| formula | space group | method | remark | result | expt. |
|---|---|---|---|---|---|
| BaS2 | C2/c | r2SCAN+rVV10 | - | ΔE_hull 6 meV per atom; cohesive energy per atom 4.48 eV per atom; calculated density 3.82 g cm⁻³ | density = 3.84 g/cm³ (YbS2 type, single crystal, X-ray density, X-ray diffraction) |
| delafossite silver aluminate | R-3m | r2SCAN meta-GGA | - | ΔE_hull 0.0 meV per atom; cohesive energy per atom 5.22 eV per atom; calculated density 6.29 g cm⁻³ | - |
| monoclinic potassium cadmium nickel chloride (KCdNiCl6) | C2 | r2SCAN+U+rVV10 | - | ΔE_hull 117 meV per atom; calculated density 2.94 g cm⁻³ | - |
| hexagonal barium tantalum oxide (Ba4Ta2O9) | P6_3/m | r2SCAN meta-GGA | - | ΔE_hull 0.0 meV per atom; cohesive energy per atom 6.54 eV per atom; calculated density 6.59 g cm⁻³; formation enthalpy with spin-orbit coupling -3.231 eV per atom | - |
| hexagonal cerium bromide | P6_3/m | r2SCAN+U | - | ΔE_hull 0.0 meV per atom; calculated density 5.03 g cm⁻³ | density = 5.1 g/cm³ (single crystal) |
| orthorhombic As2 Ca2 Ge1 | Cmc2_1 | r2SCAN meta-GGA | - | ΔE_hull 91 meV per atom; cohesive energy per atom 3.70 eV per atom; calculated density 4.13 g cm⁻³ | - |
| triclinic C6H13InO3 | P1 | r2SCAN+rVV10 | - | ΔE_hull 198 meV per atom; cohesive energy per atom 4.19 eV per atom; calculated density 1.88 g cm⁻³ | - |
| rhombohedral silver nickel fluoride (Ag6NiF8) | R-3 | r2SCAN+U | - | ΔE_hull 16 meV per atom; calculated density 6.98 g cm⁻³ | - |
| monoclinic F1 Se2 Tl3 | C2/c | r2SCAN+rVV10 | - | ΔE_hull 38 meV per atom; cohesive energy per atom 3.06 eV per atom; calculated density 8.56 g cm⁻³; formation enthalpy with spin-orbit coupling -0.781 eV per atom | - |
| hexagonal sodium barium palladium hydride (NaBaPdH3) | P6_3/mmc | r2SCAN meta-GGA | - | ΔE_hull 0.0 meV per atom; cohesive energy per atom 2.88 eV per atom; calculated density 4.64 g cm⁻³ | - |
| monoclinic sodium samarium yttrium telluride (Na2SmYTe4) | P2/m | r2SCAN+rVV10 | 4f levels left out | ΔE_hull 1 meV per atom; calculated density 5.23 g cm⁻³; formation enthalpy with spin-orbit coupling -1.564 eV per atom | - |
| orthorhombic Cl3 F1 K2 Pt1 | Amm2 | r2SCAN+rVV10 | - | ΔE_hull 34 meV per atom; cohesive energy per atom 3.62 eV per atom; calculated density 3.88 g cm⁻³; formation enthalpy with spin-orbit coupling -1.785 eV per atom | - |
| rhombohedral francium yttrium sulfide (FrYS2) | R-3m | r2SCAN+rVV10 | - | ΔE_hull 0.0 meV per atom; calculated density 5.31 g cm⁻³; formation enthalpy with spin-orbit coupling -2.131 eV per atom | - |
| Ba2LaNbO6 | P21/c | r2SCAN meta-GGA | - | ΔE_hull 0.0 meV per atom; cohesive energy per atom 6.44 eV per atom; calculated density 6.18 g cm⁻³ | - |
| triclinic lanthanum magnesium iron oxide (LaMgFe2O6) | P1 | r2SCAN+U | - | ΔE_hull 110 meV per atom; calculated density 5.56 g cm⁻³ | - |
| C10H8ClMnN3O2 | P-1 | r2SCAN+rVV10 | - | ΔE_hull 226 meV per atom; cohesive energy per atom 5.12 eV per atom; calculated density 1.81 g cm⁻³ | - |